According to SevenNet-l3i5 (machine-learned potential), a neutral In-site vacancy (V_In) (site 1 of 2) in FeRh4ZnIn2 (space group #123) (32-atom cell, from the pure elements) has an E_f of 2.40 eV.
At the PBEsol+D3(BJ) level, a neutral Sb-site vacancy (V_Sb) in In3Al3As4Sb2 (space group #21) (24-atom cell, from the pure elements) (remark: doubtful: it includes the strain energy of another functional's geometry) shows an E_f of 2.75 eV.
At the GGA-PBEsol level, a neutral Zn-site vacancy (V_Zn) in Ni5ZnAl2 (space group #65) (32-atom cell, from the pure elements) shows an E_f of 2.18 eV.
According to r2SCAN+U, a neutral vanadium-site vacancy (v_V) in SrV13O18 (space group #1) (site 1a at 0.92 0.81 0.49, V-rich) has an E_f of 1.38 eV.
According to HSE, a neutral Sb-site vacancy (V_Sb) (site 1 of 2) in In5As2Sb3 (space group #12) (30-atom cell, from the pure elements) (remark: doubtful: it includes the strain energy of another functional's geometry) has an E_f of 0.11 eV.
According to r2SCAN+rVV10, a neutral Te vacancy in stannite Cu2HgSiTe4 (space group I-42m) (Te-rich) (remark: ends as Hg on Te's site beside a vacancy of Hg) has an E_f of 1.86 eV.
According to r²SCAN, a neutral Cd-site vacancy (V_Cd) in chalcopyrite CdSiAs2 (Cd-rich) has an E_f of 2.29 eV.
At the HSE level, a neutral native As interstitial (As_i) in CaCu6As2 (space group #123) (36-atom cell, from the pure elements) (remark: doubtful: it includes the strain energy of another functional's geometry) shows an E_f of 1.19 eV.
According to vdW-DF-cx, a neutral V vacancy in HfV2WO10 (space group P4) (28-atom cell, from the pure elements) (remark: doubtful: it includes the strain energy of another functional's geometry) has an E_f of 11.57 eV.
At the r²SCAN level, a neutral P-site vacancy (V_P) in ZnTa2(P2O7)3 (space group #14) (site 4e at 0.18 0.6 0.34, P-rich) shows an E_f of 11.56 eV.
At the SevenNet-l3i5 (machine-learned potential) level, a neutral K-site vacancy (V_K) in K2ZnTe2 (space group #15) (30-atom cell, from the pure elements) shows an E_f of 1.87 eV.
According to r2SCAN+rVV10, a neutral Sr-site vacancy (V_Sr) in SrBiCuSe3 (space group #11) (Sr-rich) has an E_f of 4.30 eV.
At the GGA-PBEsol level, a neutral As antisite on the P site (As_P) (site 3 of 4) in Al2PAs (space group #160) (48-atom cell, from the pure elements) shows an E_f of 0.26 eV.
At the r²SCAN level, a neutral Sr-site vacancy (V_Sr) (site 1 of 2) in RaSr3S4 (space group #65) (32-atom cell, from the pure elements) shows an E_f of 8.26 eV.
At the optB88-vdW level, a neutral Ca-site vacancy (V_Ca) in CaIn2O4 (space group #63) (28-atom cell, from the pure elements) (remark: doubtful: it includes the strain energy of another functional's geometry) shows an E_f of 9.80 eV.
At the DFT-LDA level, a neutral Al-site vacancy (V_Al) (site 2 of 4) in Al8PAs7 (space group #146) (64-atom cell, from the pure elements) (remark: doubtful: it includes the strain energy of another functional's geometry) shows an E_f of 3.09 eV.